Task: estimate the DFT-r2SCAN result for RbY(SeO3)Cl2 (P-1).
Answer: Frohlich constant for electrons 16.1, α_h 12.8 and average ħω_LO 32 meV